When Hg0.25Mg0.75Se/AlSb on GaSb(110) is calculated with HSE06+SOC, the hole barrier from the first layer into the second is -1.73 eV, the computed first layer's gap is 2.00 eV and the computed second layer's gap is 1.43 eV.

We ran HSE06+SOC on the InxAl1−xN (x = 0.0625)/GaN interface, strained to In0.0625Al0.9375N (0001) (remark: this method failed a lab check: barrier for holes) and found that its hole barrier from the first layer into the second is -0.680 eV.

When the AgTaO3/NaNbxSb1−xO3 (x = 0.75) interface, strained to NaNb0.75Sb0.25O3 (001) is calculated with a dielectric-dependent hybrid+SOC, the hole barrier from the first layer into the second is 0.980 eV, the computed first layer's gap is 3.234 eV and the computed second layer's gap is 3.892 eV.

When the AlxGa1−xN (x = 0.375)/AlxGa1−xN (x = 0.0625) interface, strained to AlN (0001) is calculated with HSE06+SOC (remark: this method failed a lab check: barrier for holes), the hole barrier from the first layer into the second is -0.307 eV.

When the Ge/Si0.5Ge0.40625Sn0.09375 interface, strained to Ge (001) is calculated with HSE06+SOC, the hole barrier from the first layer into the second is 0.255 eV, the computed first layer's gap is 0.716 eV and the computed second layer's gap is 0.768 eV.

When the β-AlxIn1−xGaO3 (x = 0.75)/β-(InxGa1−x)2O3 (x = 0.125) interface, strained to β-Ga2O3 (−201) is calculated with a dielectric-dependent hybrid+SOC (remark: this method failed a lab check: barrier for holes), the hole barrier from the first layer into the second is -0.096 eV.

We ran HSE06+SOC on the CdS/GaAs1−xSbx (x = 0.375) interface, strained to GaAs0.625Sb0.375 (110) and found that its hole barrier from the first layer into the second is -1.734 eV, its computed first layer's gap is 2.104 eV and its computed second layer's gap is 0.757 eV.

We ran a dielectric-dependent hybrid+SOC on the β-AlInxGa1−xO3 (x = 0.5)/β-Ga2O3 interface, strained to β-Al0.25Ga1.75O3 (−201) (remark: this method failed a lab check: barrier for holes) and found that its hole barrier from the first layer into the second is 0.253 eV.

When the AgNbO3/K0.5Ag0.5Ta0.75Sb0.25O3 interface, strained to K0.5Ag0.5Ta0.75Sb0.25O3 (001) is calculated with a dielectric-dependent hybrid+SOC, the hole barrier from the first layer into the second is 0.756 eV, the computed first layer's gap is 2.28 eV and the computed second layer's gap is 3.87 eV.

We ran a dielectric-dependent hybrid+SOC on the BiScO3/KTaO3 interface, strained to KTaO3 (001) and found that its hole barrier from the first layer into the second is 0.837 eV, its computed first layer's gap is 3.52 eV and its computed second layer's gap is 3.77 eV.

We ran a dielectric-dependent hybrid+SOC on the BaHfxTi1−xO3 (x = 0.75)/BaxPb1−xSnO3 (x = 0.5) interface, strained to Ba0.5Pb0.5SnO3 (001) and found that its hole barrier from the first layer into the second is -0.030 eV, its computed first layer's gap is 4.458 eV and its computed second layer's gap is 3.025 eV.

When the AlN/AlxGa1−xN (x = 0.9375) interface, strained to AlN (0001) is calculated with HSE06+SOC (remark: this method failed a lab check: barrier for holes), the hole barrier from the first layer into the second is -0.0225 eV.

When the ZnSe1−xTex (x = 0.375)/In0.5625Al0.4375As0.875P0.125 interface, strained to InP (110) is calculated with HSE06+SOC, the hole barrier from the first layer into the second is -0.195 eV, the computed first layer's gap is 1.740 eV and the computed second layer's gap is 1.394 eV.

When the Sr0.5Pb0.5Zr0.25Ti0.75O3/K0.5Na0.5Ta0.25Nb0.75O3 interface, strained to SrTiO3 (001) is calculated with a dielectric-dependent hybrid+SOC, the hole barrier from the first layer into the second is 1.186 eV, the computed first layer's gap is 2.582 eV and the computed second layer's gap is 3.276 eV.

When SrTiO3/LaAl0.75Sc0.25O3 on LaAl0.75Sc0.25O3(001) is calculated with a dielectric-dependent hybrid+SOC, the hole barrier from the first layer into the second is 0.225 eV, the computed first layer's gap is 3.545 eV and the computed second layer's gap is 5.934 eV.

We ran a dielectric-dependent hybrid+SOC on the KTaO3/Ba0.5Pb0.5Zr0.5Ge0.5O3 interface, strained to Ba0.5Pb0.5Zr0.5Ge0.5O3 (001) and found that its hole barrier from the first layer into the second is -0.456 eV, its computed first layer's gap is 3.707 eV and its computed second layer's gap is 4.435 eV.

We ran a dielectric-dependent hybrid+SOC on the LaAlxSc1−xO3 (x = 0.25)/CaSnO3 interface, strained to SrTiO3 (001) and found that its hole barrier from the first layer into the second is 0.881 eV, its computed first layer's gap is 6.288 eV and its computed second layer's gap is 5.189 eV.

When the LaGaO3/CaTiO3 interface, strained to SrTiO3 (001) is calculated with a dielectric-dependent hybrid+SOC, the hole barrier from the first layer into the second is -0.189 eV, the computed first layer's gap is 5.777 eV and the computed second layer's gap is 3.834 eV.

When the KTaO3/NaTaxNb1−xO3 (x = 0.25) interface, strained to KTaO3 (001) is calculated with a dielectric-dependent hybrid+SOC, the hole barrier from the first layer into the second is -0.212 eV, the computed first layer's gap is 3.775 eV and the computed second layer's gap is 3.221 eV.

When the Ge/AlAs1−xPx (x = 0.75) interface, strained to Ge (110) is calculated with HSE06+SOC, the hole barrier from the first layer into the second is 1.477 eV, the computed first layer's gap is 0.716 eV and the computed second layer's gap is 1.984 eV.

When the GaAs/Hg0.375Zn0.625S0.6875Se0.25Te0.0625 interface, strained to Ge (110) is calculated with HSE06+SOC, the hole barrier from the first layer into the second is 0.691 eV, the computed first layer's gap is 1.306 eV and the computed second layer's gap is 1.497 eV.